Simulation summary

spinel Ni₂GeO₄; r²SCAN, quasi-harmonic to first order, at constant pressure, with the electrons' part, if any; CP (r²SCAN, T = 300 K): 131.6 J/(mol K)
ScCoP [Pnma]; r2SCAN meta-GGA; hull distance: 0.0 meV/atom; cohesive energy Ec: 5.20 eV per atom; density of states at the Fermi level: 0.30 per eV per atom; Sommerfeld constant without mass enhancement: 2.16 mJ/(mol K²); theoretical density: 5.46 g/cm3